First-principles data

PBEsol predicts that NaAlPH in P6_3mc, no. 186 (temperature: 300) has a κL along the c axis at room temperature from the phonon BTE with PBEsol of 2.40 W/m-K.
In the lab, ZnGeP2 (I-42d) shows a thermal conductivity of 36 W/(m K) (chalcopyrite, single crystal, along c). PBEsol gives chalcopyrite-type ZnGeP2 (temperature: 300) a κL along the c axis at room temperature from the phonon BTE with PBEsol of 40.59 W/m-K.